Simulation summary

At the PET-MAD-S 1.6 (machine-learned potential) level, Ag2CdSiSe4 (space group #82) shows a unit cell volume (16 atoms) of 412.0 Å³.
At the DFT-PBE level, Ba4Se3O (space group #221) shows a conventional cell volume (Z = 1) of 271.1 Å³.